DFT results

Formula  Symmetry  Method  Bulk over shear modulus  Longitudinal sound speed [km/s]  Transverse sound speed [km/s]  Mean sound speed [km/s]  Debye temperature [K]  Minimum lattice thermal conductivity [W/(m K)]
monoclinic Cs₃HSe₂O₈  C2/c  r2SCAN  2.30  2.83  1.49  1.66  183  0.44